Calculated properties

Q: What does r²SCAN give for Mg4HfN4 (R-3m)?
A: The cell volume (hexagonal axes) is 313.7 Å³ and the number of atoms in the cell is 27.

Q: What does r²SCAN+rVV10 give for Cu2CdP8 (P1)?
A: The cell volume is 201.3 Å³ and the number of formula units Z is 1.

Q: What does MACE-MPA-0 (machine-learned potential) give for Zn2SSe (P-6m2)?
A: The cell volume is 71.82 Å³ and the number of formula units Z is 1.

Task: estimate the PBEsol result for CuGe2As3 (Cm).
Answer: cell volume 262.4 Å³, number of formula units Z 2 and volume per atom 21.87 Å³

Task: estimate the SevenNet-l3i5 (machine-learned potential) result for MgHf2O5 (Cmcm).
Answer: cell volume 431.1 Å³, number of formula units Z 4 and volume per atom 13.47 Å³

Task: estimate the r²SCAN+rVV10 result for Li2SiSe3 (Cmc21).
Answer: cell volume 1642 Å³, number of atoms in the cell 72 and volume per atom 22.81 Å³

Q: What does PW91 give for MgZn3Cd2O6 (Cm)?
A: The cell volume is 328.6 Å³ and the number of formula units Z is 2.

Q: What does r²SCAN give for AgBa2PF2 (P63/mmc)?
A: The cell volume is 277.1 Å³ and the number of atoms in the cell is 12.